{"formula": "Ca-Sc-Ti-Pt compound CaScTiPt2", "sg": "I-4m2", "xc": "r²SCAN", "density of states at the Fermi level with spin-orbit coupling [per eV per atom]": 0.90, "cohesive energy with SOC [eV/atom]": 5.16}
{"formula": "potassium lithium tantalum oxide KLi6TaO6", "sg": "R-3m", "case": "hole transport", "xc": "r2SCAN + SOC", "(PF/τ)_max (300 K) [×10¹⁰ W/(m K² s)]": 6.5, "(PF/τ)_max (600 K) [×10¹⁰ W/(m K² s)]": 25, "(PF/τ)_max (900 K) [×10¹⁰ W/(m K² s)]": 38}